When Mg(XeF2)2(BF4)2 [Fdd2, #43] is calculated with r²SCAN+rVV10, the total magnetic moment per formula unit is 0.00 μB.

When Mg12HgZn23O36 [Cm, #8] is calculated with r²SCANh, the total magnetic moment per formula unit is 0.00 μB.

We ran rVV10 on perovskite YTiO3 [Pnma, #62] and found that its net moment m per formula unit is 1.0 μB.

We ran r²SCAN+rVV10 on TiTaO4 [C2/m, #12] and found that its net moment per formula unit is 1.00 μB.

When Na3NbSe4 [Pmn21] is calculated with PBE, the net moment is 0.00 μB/formula unit.

When Ta4FeCu [P4/mcc, #124] is calculated with r2SCAN, the net moment per formula unit is 0.00 μB.

We ran r²SCAN+rVV10 on B2 zirconium cobalt and found that its total magnetic moment per formula unit is 0.99 μB.

When YIn(BO3)2 [R-3] is calculated with r²SCAN+rVV10, the net magnetic moment is 0.00 μB/formula unit.

We ran r²SCAN+rVV10 on Rb2AgErCl6 [Fm-3m, #225] (remark: 4f moments left out) and found that its net moment m per formula unit is 0.00 μB.

When Gd2Rh3Al [R-3m] is calculated with rVV10+U (remark: another spin order may be lower), the total spin moment is 14.28 μB/formula unit.

We ran r2SCAN on CaWB4 [Cmmm, #65] and found that its magnetic moment is 0.00 μB/formula unit.

When CeRh3 [Pm-3m, #221] is calculated with r2SCAN, the magnetic moment is 0.00 μB/formula unit.

We ran r2SCAN on NiFeVO5 [C2/c, #15] and found that its total spin moment per formula unit is 0.00 μB.

When CdV2O5 [Pmmn, #59] is calculated with r²SCAN+rVV10, the total magnetic moment per formula unit is 0.00 μB.

When SmTl [P4/mmm, #123] is calculated with r²SCAN+rVV10 (remark: 4f moments left out; the magnetic order is undecided), the net magnetic moment is 0.00 μB per formula unit.

We ran r²SCAN+rVV10 on Fr5InTe4 [C2] and found that its magnetic moment per formula unit is 0.00 μB.